r2SCAN run on Sc6AsS4 in Cmcm, No. 63, (001)-oriented surface, terminated by a half-occupied layer of Sc over S and Sc finished: electron work function = 2.23 eV